First-principles data

Calculations on ReBeP (space group #107) with r²SCAN yield a density of 11.09 g/cm3, an energy above the convex hull of competing phases of 7 meV per atom, a cohesive energy of 5.32 eV/atom and a density of states at the Fermi level of 0.08 per eV per atom. With VASP (PBEsol with hybrid band edges), we obtain for WSe2, doped with 10^20.4 cm⁻³ Nb, grown at 1000 °C with anion share 0.7 (remark: in holes, at the solubility limit) a base-10 logarithm of the doping limit per cm³ of 20.78. Calculations on InN (under an applied pressure of 4.5 GPa) with PBEsol on HSE06 bands+SOC yield a spherically averaged electron mobility μ_n (300 K) of 3863 cm² V⁻¹ s⁻¹, a mobility of electrons within the basal plane at room temperature of 4210 cm² V⁻¹ s⁻¹, an electron mobility along the c axis at room temperature of 3168 cm² V⁻¹ s⁻¹, a directionally averaged hole mobility at room temperature of 52.78 cm² V⁻¹ s⁻¹, a hole mobility perpendicular to the c axis at room temperature of 59.61 cm² V⁻¹ s⁻¹ and a hole mobility along the c axis at room temperature of 39.12 cm² V⁻¹ s⁻¹. When InN (P63mc) at ambient pressure is measured, the electron mobility is 3100 cm²/(V s) (300 K) and the electron mobility is 3100 cm²/(V s) (300 K, Hall mobility, relatively pure samples). When InN (wurtzite, P63mc) at ambient pressure is measured, the electron mobility is 3200 cm²/(V s) and the hole mobility is 30 cm²/(V s) (300 K). With r²SCAN, we obtain for Lu12Ni5Zn2 (space group Imm2) (remark: the magnetic order is undecided) a net spin moment of 0.1 μB/atom. Calculations on Ru4Al3Si (space group Im-3m) with LDA yield an average volume per atom of 13 A^3/atom. With r²SCAN, we obtain for Ho₃In₅ (space group #63) a density of 8.78 g/cm3, an energy above the convex hull of competing phases of -22 meV per atom and a density of states at the Fermi level of 0.45 per eV per atom. Calculations on MnCuSb (space group F-43m) with r²SCAN yield a max. atomic moment of 4.19 μB, a μ_0M_s of 0.00 T, an absolute DOS spin polarization at E_F of 0.0 % and a magnetic energy difference ΔE = E_other − E_FM (lowest-energy other order) of -46 meV per magnetic atom. Experimentally, it has an ordered moment of 3.9 μB (cubic, for Mn, 4.2 K). Calculations on Sc2AlN3 (space group P-3m1) with HSE yield a theoretical VBM–CBM gap of 1.4 eV.